| Formula | Space group | Functional | Result |
|---|---|---|---|
| In$_{2}$ZnMg$_{3}$ | Ibam | DFT (r2SCAN) | Zn 3d contribution to N(E$_{F}$) in states per eV per Zn atom 0.009; In 5s contribution to N(E$_{F}$) in states per eV per In atom 0.052; In 5p contribution to N(E$_{F}$) in states per eV per In atom 0.63 |
| GaLiGe | P6$_{3}$mc | DFT (r2SCAN) | Ga 4s contribution to N(E$_{F}$) in states per eV per Ga atom 0.005; Ga 4p contribution to N(E$_{F}$) in states per eV per Ga atom 0.006; Ge 4s contribution to N(E$_{F}$) in states per eV per Ge atom 0.003; Ge 4p contribution to N(E$_{F}$) in states per eV per Ge atom 0.013 |
| ZrPuK$_{2}$S$_{4}$ | P2/m | DFT (r2SCAN) | Pu 6d contribution to N(E$_{F}$) in states per eV per Pu atom 0.24; Pu 5f contribution to N(E$_{F}$) in states per eV per Pu atom 1.49; Zr 4d contribution to N(E$_{F}$) in states per eV per Zr atom 1.05; S 3p contribution to N(E$_{F}$) in states per eV per S atom 0.055 |
| Zn$_{4}$PdSc | F$\bar{4}$3m | DFT (r2SCAN) | Sc 3d contribution to N(E$_{F}$) in states per eV per Sc atom 1.66; Pd 4d contribution to N(E$_{F}$) in states per eV per Pd atom 0.52; Zn 3d contribution to N(E$_{F}$) in states per eV per Zn atom 0.019 |
| Cu$_{3}$SrGe | P4/nmm | DFT (r2SCAN) | Sr 4d contribution to N(E$_{F}$) in states per eV per Sr atom 0.81; Cu 3d contribution to N(E$_{F}$) in states per eV per Cu atom 0.072; Ge 4s contribution to N(E$_{F}$) in states per eV per Ge atom 0.066; Ge 4p contribution to N(E$_{F}$) in states per eV per Ge atom 0.31 |
| ZnCoTa$_{4}$ | P4/mcc | DFT (r2SCAN) | Ta 5d contribution to N(E$_{F}$) in states per eV per Ta atom 0.83; Co 3d contribution to N(E$_{F}$) in states per eV per Co atom 0.68; Zn 3d contribution to N(E$_{F}$) in states per eV per Zn atom 0.031 |
| TaHf$_{3}$N$_{2}$ | Cmcm | DFT (r2SCAN) | Hf 5d contribution to N(E$_{F}$) in states per eV per Hf atom 0.39; Ta 5d contribution to N(E$_{F}$) in states per eV per Ta atom 0.54; N 2p contribution to N(E$_{F}$) in states per eV per N atom 0.093 |
| SnCo$_{5}$Sc$_{2}$Si$_{2}$ | P4/mbm | DFT (r2SCAN) | Sc 3d contribution to N(E$_{F}$) in states per eV per Sc atom 0.36; Co 3d contribution to N(E$_{F}$) in states per eV per Co atom 0.28; Sn 5s contribution to N(E$_{F}$) in states per eV per Sn atom 0.025; Sn 5p contribution to N(E$_{F}$) in states per eV per Sn atom 0.10; Si 3p contribution to N(E$_{F}$) in states per eV per Si atom 0.15 |
| Ca8PdAu5 | I-4 | DFT (r2SCAN) | Ca 3d contribution to N(E$_{F}$) in states per eV per Ca atom 0.45; Pd 4d contribution to N(E$_{F}$) in states per eV per Pd atom 0.078; Au 5d contribution to N(E$_{F}$) in states per eV per Au atom 0.033 |
| InNb$_{6}$Sb | Pm$\bar{3}$ | DFT (r2SCAN) | Nb 4d contribution to N(E$_{F}$) in states per eV per Nb atom 1.37; In 5s contribution to N(E$_{F}$) in states per eV per In atom 0.032; In 5p contribution to N(E$_{F}$) in states per eV per In atom 0.49; Sb 5s contribution to N(E$_{F}$) in states per eV per Sb atom 0.031; Sb 5p contribution to N(E$_{F}$) in states per eV per Sb atom 0.19 |
| Sn$_{2}$Au$_{2}$PdSb$_{2}$ | C2/m | DFT (r2SCAN) | Pd 4d contribution to N(E$_{F}$) in states per eV per Pd atom 0.24; Au 5d contribution to N(E$_{F}$) in states per eV per Au atom 0.10; Sn 5s contribution to N(E$_{F}$) in states per eV per Sn atom 0.086; Sn 5p contribution to N(E$_{F}$) in states per eV per Sn atom 0.48; Sb 5s contribution to N(E$_{F}$) in states per eV per Sb atom 0.068; Sb 5p contribution to N(E$_{F}$) in states per eV per Sb atom 0.51 |
| TiAsSe$_{4}$ | C2/m | r2SCAN+rVV10 | Ti 3d contribution to N(E$_{F}$) in states per eV per Ti atom 0.49; As 4s contribution to N(E$_{F}$) in states per eV per As atom 0.24; As 4p contribution to N(E$_{F}$) in states per eV per As atom 0.061; Se 4p contribution to N(E$_{F}$) in states per eV per Se atom 0.48 |
| Zn$_{2}$Ba | C2/m | DFT (r2SCAN) | Ba 5d contribution to N(E$_{F}$) in states per eV per Ba atom 0.66; Zn 3d contribution to N(E$_{F}$) in states per eV per Zn atom 0.004 |
| Ir$_{2}$YP | I4$_{1}$/amd | DFT (r2SCAN) | Y 4d contribution to N(E$_{F}$) in states per eV per Y atom 0.52; Ir 5d contribution to N(E$_{F}$) in states per eV per Ir atom 0.37; P 3p contribution to N(E$_{F}$) in states per eV per P atom 0.21 |
| AuPdRh$_{2}$Mg$_{4}$ | R$\bar{3}$m | DFT (r2SCAN) | Rh 4d contribution to N(E$_{F}$) in states per eV per Rh atom 0.19; Pd 4d contribution to N(E$_{F}$) in states per eV per Pd atom 0.067; Au 5d contribution to N(E$_{F}$) in states per eV per Au atom 0.024 |
| GaTlGeTe$_{3}$ | Cmcm | r2SCAN+rVV10 | Tl 6s contribution to N(E$_{F}$) in states per eV per Tl atom 0.00; Tl 6p contribution to N(E$_{F}$) in states per eV per Tl atom 0.001; Ga 4s contribution to N(E$_{F}$) in states per eV per Ga atom 0.007; Ga 4p contribution to N(E$_{F}$) in states per eV per Ga atom 0.004; Ge 4s contribution to N(E$_{F}$) in states per eV per Ge atom 0.014; Ge 4p contribution to N(E$_{F}$) in states per eV per Ge atom 0.010 |
| Zn$_{4}$CrSc | F$\bar{4}$3m | DFT (r2SCAN) | Sc 3d contribution to N(E$_{F}$) in states per eV per Sc atom 0.47; Cr 3d contribution to N(E$_{F}$) in states per eV per Cr atom 0.34; Zn 3d contribution to N(E$_{F}$) in states per eV per Zn atom 0.006 |
| PdBaAsO$_{6}$ | P312 | DFT (r2SCAN) | Ba 5d contribution to N(E$_{F}$) in states per eV per Ba atom 0.018; Pd 4d contribution to N(E$_{F}$) in states per eV per Pd atom 0.55; As 4s contribution to N(E$_{F}$) in states per eV per As atom 0.003; As 4p contribution to N(E$_{F}$) in states per eV per As atom 0.009; O 2p contribution to N(E$_{F}$) in states per eV per O atom 0.26 |
| La2Cu3GaSn4 | P-4m2 | DFT (r2SCAN) | Sn 5p contribution to N(E$_{F}$) in states per eV per Sn atom 0.23 |
| AuAgPd$_{4}$ | Cmmm | DFT (r2SCAN) | Pd 4d contribution to N(E$_{F}$) in states per eV per Pd atom 1.22; Ag 4d contribution to N(E$_{F}$) in states per eV per Ag atom 0.092; Au 5d contribution to N(E$_{F}$) in states per eV per Au atom 0.32 |
| Zn$_{2}$AuNi$_{6}$ | C2/m | DFT (r2SCAN) | Ni 3d contribution to N(E$_{F}$) in states per eV per Ni atom 1.18; Au 5d contribution to N(E$_{F}$) in states per eV per Au atom 0.23; Zn 3d contribution to N(E$_{F}$) in states per eV per Zn atom 0.013 |
| AgZrTiS4 | Imm2 | DFT (r2SCAN) | Ag 4d contribution to N(E$_{F}$) in states per eV per Ag atom 0.021; Zr 4d contribution to N(E$_{F}$) in states per eV per Zr atom 0.52; Ti 3d contribution to N(E$_{F}$) in states per eV per Ti atom 1.28; S 3p contribution to N(E$_{F}$) in states per eV per S atom 0.056 |
| Al$_{2}$Au$_{10}$Ba | Fmmm | DFT (r2SCAN) | Ba 5d contribution to N(E$_{F}$) in states per eV per Ba atom 0.25; Au 5d contribution to N(E$_{F}$) in states per eV per Au atom 0.057; Al 3p contribution to N(E$_{F}$) in states per eV per Al atom 0.23 |
| CoPrSi | P4/nmm | DFT (r2SCAN) | Pr 5d contribution to N(E$_{F}$) in states per eV per Pr atom 0.39; Co 3d contribution to N(E$_{F}$) in states per eV per Co atom 0.28; Si 3p contribution to N(E$_{F}$) in states per eV per Si atom 0.19 |
| La$_{8}$GeBi$_{3}$Te$_{4}$ | R$\bar{3}$m | r2SCAN+rVV10 | Te 5s contribution to N(E$_{F}$) in states per eV per Te atom 0.003; Te 5p contribution to N(E$_{F}$) in states per eV per Te atom 0.064 |
| Al$_{3}$MnZr$_{3}$Ge$_{2}$ | P$\bar{6}$2m | DFT (r2SCAN) | Zr 4d contribution to N(E$_{F}$) in states per eV per Zr atom 0.67; Mn 3d contribution to N(E$_{F}$) in states per eV per Mn atom 0.81; Al 3p contribution to N(E$_{F}$) in states per eV per Al atom 0.11; Ge 4s contribution to N(E$_{F}$) in states per eV per Ge atom 0.005; Ge 4p contribution to N(E$_{F}$) in states per eV per Ge atom 0.063 |
| BaC$_{6}$ | P6$_{3}$/mmc | DFT (r2SCAN) | Ba 5d contribution to N(E$_{F}$) in states per eV per Ba atom 0.54; C 2p contribution to N(E$_{F}$) in states per eV per C atom 0.12 |
| Cu$_{5}$SrSi$_{2}$ | Immm | DFT (r2SCAN) | Sr 4d contribution to N(E$_{F}$) in states per eV per Sr atom 0.49; Cu 3d contribution to N(E$_{F}$) in states per eV per Cu atom 0.12; Si 3p contribution to N(E$_{F}$) in states per eV per Si atom 0.51 |
| AlAu$_{2}$CaSi | I$\bar{4}$m2 | DFT (r2SCAN) | Ca 3d contribution to N(E$_{F}$) in states per eV per Ca atom 0.34; Au 5d contribution to N(E$_{F}$) in states per eV per Au atom 0.097; Al 3p contribution to N(E$_{F}$) in states per eV per Al atom 0.35; Si 3p contribution to N(E$_{F}$) in states per eV per Si atom 0.45 |
| CaGaTeO6 | P-31c | DFT (r2SCAN) | Ca 3d contribution to N(E$_{F}$) in states per eV per Ca atom 0.051; Ga 4s contribution to N(E$_{F}$) in states per eV per Ga atom 0.00; Ga 4p contribution to N(E$_{F}$) in states per eV per Ga atom 0.009; Te 5s contribution to N(E$_{F}$) in states per eV per Te atom 0.001; Te 5p contribution to N(E$_{F}$) in states per eV per Te atom 0.007; O 2p contribution to N(E$_{F}$) in states per eV per O atom 0.97 |
| Ga$_{3}$LaCa | Cmcm | DFT (r2SCAN) | Ca 3d contribution to N(E$_{F}$) in states per eV per Ca atom 0.40; La 5d contribution to N(E$_{F}$) in states per eV per La atom 0.86; La 4f contribution to N(E$_{F}$) in states per eV per La atom 0.067; Ga 4s contribution to N(E$_{F}$) in states per eV per Ga atom 0.012; Ga 4p contribution to N(E$_{F}$) in states per eV per Ga atom 0.37 |
| Ga$_{8}$PtMg$_{2}$ | P4/mmm | DFT (r2SCAN) | Pt 5d contribution to N(E$_{F}$) in states per eV per Pt atom 0.19; Ga 4s contribution to N(E$_{F}$) in states per eV per Ga atom 0.11; Ga 4p contribution to N(E$_{F}$) in states per eV per Ga atom 0.27 |